Calculated properties

SevenNet-l3i5 (machine-learned potential) run on HfSnSe4 (space group P-42c) finished: cell volume V = 407.2 Å³, number of atoms in the cell = 12, volume per atom = 33.94 Å³
r2SCAN-L run on PdIr (space group I4_1/amd) finished: unit cell volume (8 atoms) = 118.0 Å³
r2SCAN meta-GGA run on W3Ti4MoSi8 (space group Pm) finished: unit-cell volume = 229.5 Å³, number of formula units Z = 1, volume per atom = 14.35 Å³
r2SCAN meta-GGA run on Ir6MgP4 (space group P-6m2) finished: volume of the conventional unit cell (Z = 1) = 155.2 Å³
PET-OMat-S (machine-learned potential) run on SrY4Te5 (space group R-3m) finished: unit cell volume (hexagonal axes, Z = 3) = 924.0 Å³
DFT (PBEsol) run on A-type Y2O3 finished: unit cell volume (Z = 1) = 66.26 Å³
PET-MAD-S 1.6 (machine-learned potential) run on ScZnGa2 (space group R-3m) finished: conventional cell volume (hexagonal axes, Z = 3) = 212.1 Å³, volume per atom = 17.67 Å³
r2SCAN meta-GGA run on MgY2S4 (space group Pnma) finished: unit cell volume = 691.9 Å³, number of atoms in the cell = 28
r2SCAN meta-GGA run on SiGe5 (space group P2_1/m) finished: unit cell volume = 267.2 Å³, number of atoms in the cell = 12, volume per atom = 22.26 Å³
HSE06 hybrid DFT run on Ir2As2TeSe (space group P21) finished: unit cell volume = 222.5 Å³, number of atoms in the cell = 12
r2SCAN meta-GGA run on Ti4GaC3Bi (space group R3m) finished: cell volume V (hexagonal axes, 27 atoms) = 371.5 Å³, volume per atom = 13.76 Å³
MACE-MPA-0+D3(BJ) (machine-learned potential) run on Sb2As2Se3Te3 (space group R3m) finished: unit cell volume (hexagonal axes, 30 atoms) = 805.1 Å³
DFT-LDA run on PbGeSe3 (space group Cm) finished: cell volume = 527.2 Å³, number of formula units Z = 4
PET-MAD-S 1.6 (machine-learned potential) run on ZrYPSe (space group R3m) finished: volume of the unit cell (hexagonal axes, Z = 3) = 258.0 Å³
DFT (PBEsol) run on InAg2Bi (space group Pmmn) finished: unit cell volume (8 atoms) = 183.2 Å³
MACE-MPA-0 (machine-learned potential) run on LaYP2 (space group R-3m) finished: cell volume (hexagonal axes) = 301.4 Å³, number of atoms in the cell = 12
r2SCAN+D3(BJ) run on BiNaS2 (space group Cccm) finished: cell volume V = 737.7 Å³, number of formula units Z = 8
DFT (PBEsol) run on Cu2HgSiSeS2Te (space group Cm) finished: cell volume (Z = 2) = 345.5 Å³
DFT (PBEsol) run on NaCl-type InP finished: unit cell volume (8 atoms) = 161.9 Å³
r2SCAN+SOC run on GaNi2La2 (space group Cmmm) finished: cell volume = 215.1 Å³, number of atoms in the cell = 10
DFT (PBEsol) run on SrLaAgSe3 (space group Cmcm) finished: unit cell volume (Z = 4) = 635.3 Å³, volume per atom = 26.47 Å³
GFN1-xTB (tight binding) run on B3N2As (space group Cm) finished: unit cell volume (12 atoms) = 123.3 Å³
r2SCAN+U run on MoNa3O5 (space group P4_2/ncm) finished: volume of the unit cell = 547.2 Å³, number of formula units Z = 4
PBE+D3 run on Ca5OSe4 (space group I4/mmm) finished: volume of the unit cell = 480.7 Å³, number of formula units Z = 2